Simulation summary

## CuFeO3 in R-3
G₀W₀@HSE06 results
smallest same-spin direct gap from G0W0 on top of HSE06: 1.96 eV
splitting between majority- and minority-spin conduction band edges in HSE06-based G0W0: 1.35 eV
HSE06+G0W0 band gap: 1.92 eV
exchange splitting of the valence band maximum from G0W0 on top of HSE06: 0.59 eV